{"compound": "Sr2RuGaO6", "space_group": "Fm-3m", "method": "HSE12s", "remark": "not the ground state", "mh* (harmonic average over directions) [m0]": 1.849, "largest local magnetic moment (spin contribution) [μ_B]": 1.882}
{"compound": "ordered Zn₀.₅Cd₀.₅I₂", "space_group": "P222₁", "method": "OFR2", "mh* (harmonic average over directions) [m0]": 0.809}
{"compound": "LiAlSn2O6", "space_group": "R3", "method": "PBEsol", "remark": "doubtful", "mh* (harmonic average over directions) [m0]": 1.977}
{"compound": "Rb2CdGeS4", "space_group": "I-4", "method": "r²SCAN", "mh* (harmonic average over directions) [m0]": 1.234}
{"compound": "Y₃NO₃", "space_group": "R-3m", "method": "LDA", "mh* (harmonic average over directions) [m0]": 0.843}
{"compound": "In₃AlP₂SbAs", "space_group": "Cm", "method": "LDA", "remark": "doubtful: the gap is so narrow that the bands may be inverted", "mh* (harmonic average over directions) [m0]": 0.106}
{"compound": "cotunnite (lead chloride)", "method": "rev-vdW-DF2", "mh* (harmonic average over directions) [m0]": 2.086}
{"compound": "K₂TeCl₄I₂", "space_group": "I4/m", "method": "PBEsol", "mh* (harmonic average over directions) [m0]": 1.407, "G_Hill [GPa]": 4.45, "aggregate Young's modulus Y (VRH) [GPa]": 11.51, "elastic constant C11 [GPa]": 13.69, "elastic constant C12 [GPa]": 3.71}
{"compound": "B1 sodium bromide", "method": "rSCAN", "mh* (harmonic average over directions) [m0]": 1.014}
{"compound": "BaSrLa₄Mg₂O₁₀", "space_group": "I422", "method": "TASK", "remark": "doubtful", "mh* (harmonic average over directions) [m0]": 1.139}
{"compound": "CsLuTeSe", "space_group": "R3m", "method": "r2SCAN+D3(BJ)-ATM", "mh* (harmonic average over directions) [m0]": 0.429}
{"compound": "YScGa₂N₄", "space_group": "P4mm", "method": "AM05", "remark": "doubtful", "mh* (harmonic average over directions) [m0]": 0.393}